r²SCAN run on InGa7As8 [F-43m] finished: mean linear CTE at 300 K = 6.6 10⁻⁶/K, mean CLTE, 300 K to 1000 K = 7.1 10⁻⁶/K, direction-averaged linear thermal expansivity at 300 K from a full quasi-harmonic calculation = 6.7 10⁻⁶/K, Grüneisen parameter γ at 300 K = 0.82, thermal pressure coefficient at 300 K = 1.4 MPa/K, zero-point volume expansion = 0.37 % of volume
r²SCAN run on ScGaO3 (scandium gallium oxide) [C2/c, No. 15] finished: mean linear CTE at 300 K = 4.4 10⁻⁶/K, mean CLTE, 300 K to 1000 K = 5.8 10⁻⁶/K, direction-averaged linear thermal expansivity at 300 K from a full quasi-harmonic calculation = 4.4 10⁻⁶/K, Grüneisen parameter γ at 300 K = 0.81, thermal pressure coefficient at 300 K = 2.1 MPa/K, zero-point volume expansion = 0.67 % of volume
r²SCAN run on B2 zirconium cobalt [Pm-3m, No. 221] finished: mean linear CTE at 300 K = 7.5 10⁻⁶/K, mean CLTE, 300 K to 1000 K = 7.8 10⁻⁶/K, direction-averaged linear thermal expansivity at 300 K from a full quasi-harmonic calculation = 7.7 10⁻⁶/K, Grüneisen parameter γ at 300 K = 1.23, thermal pressure coefficient at 300 K = 3.0 MPa/K, zero-point volume expansion = 0.30 % of volume
r²SCAN run on HfTi3C4 [Pm-3m] finished: mean linear CTE at 300 K = 6.4 10⁻⁶/K, mean CLTE, 300 K to 1000 K = 7.9 10⁻⁶/K, direction-averaged linear thermal expansivity at 300 K from a full quasi-harmonic calculation = 6.6 10⁻⁶/K, Grüneisen parameter γ at 300 K = 1.74, thermal pressure coefficient at 300 K = 4.8 MPa/K, zero-point volume expansion = 0.70 % of volume
r²SCAN run on Ir3Ge7 (iridium germanide) [Im-3m, No. 229] finished: mean linear CTE at 300 K = 9.4 10⁻⁶/K, mean CLTE, 300 K to 1000 K = 10.0 10⁻⁶/K, direction-averaged linear thermal expansivity at 300 K from a full quasi-harmonic calculation = 9.9 10⁻⁶/K, electronic thermal expansion coefficient αel = 0.2 10⁻⁶/K, Grüneisen parameter γ at 300 K = 1.89, thermal pressure coefficient at 300 K = 4.5 MPa/K
r2SCAN+rVV10 run on tetradymite-type Sb2Te2Se finished: mean linear CTE at 300 K = 15.6 10⁻⁶/K, mean CLTE, 300 K to 1000 K = 15.7 10⁻⁶/K, direction-averaged linear thermal expansivity at 300 K from a full quasi-harmonic calculation = 18.1 10⁻⁶/K, Grüneisen parameter γ at 300 K = 1.02, thermal pressure coefficient at 300 K = 1.3 MPa/K, zero-point volume expansion = 0.28 % of volume
r²SCAN run on BaBiO(BO3) [Pnma, No. 62] finished: mean linear CTE at 300 K = 16.2 10⁻⁶/K, direction-averaged linear thermal expansivity at 300 K from a full quasi-harmonic calculation = 18.4 10⁻⁶/K, Grüneisen parameter γ at 300 K = 1.22, thermal pressure coefficient at 300 K = 2.4 MPa/K, zero-point volume expansion = 0.68 % of volume, equilibrium volume at 300 K = 15.73 Å³ per atom [experiment: BaBiO(BO3) (phase not stated): linear thermal expansion coefficient 11 10⁻⁶/K (polycrystal, crystallized glass sample)]
r²SCAN run on hexagonal zirconium ruthenium phosphide finished: mean linear CTE at 300 K = 8.4 10⁻⁶/K, mean CLTE, 300 K to 1000 K = 9.0 10⁻⁶/K, direction-averaged linear thermal expansivity at 300 K from a full quasi-harmonic calculation = 8.9 10⁻⁶/K, Grüneisen parameter γ at 300 K = 2.21, thermal pressure coefficient at 300 K = 5.5 MPa/K, zero-point volume expansion = 0.40 % of volume
r²SCAN run on Sr3CaIrO6 (strontium calcium iridium oxide) [R-3c, No. 167] finished: mean linear CTE at 300 K = 11.8 10⁻⁶/K, mean CLTE, 300 K to 1000 K = 12.9 10⁻⁶/K, direction-averaged linear thermal expansivity at 300 K from a full quasi-harmonic calculation = 12.5 10⁻⁶/K, electronic thermal expansion coefficient αel = -0.1 10⁻⁶/K, Grüneisen parameter γ at 300 K = 1.58, thermal pressure coefficient at 300 K = 3.9 MPa/K
r²SCAN run on CuAlTeSe [Cc] finished: mean linear CTE at 300 K = 9.8 10⁻⁶/K, mean CLTE, 300 K to 1000 K = 10.4 10⁻⁶/K, direction-averaged linear thermal expansivity at 300 K from a full quasi-harmonic calculation = 10.4 10⁻⁶/K, Grüneisen parameter γ at 300 K = 1.15, thermal pressure coefficient at 300 K = 1.8 MPa/K, zero-point volume expansion = 0.47 % of volume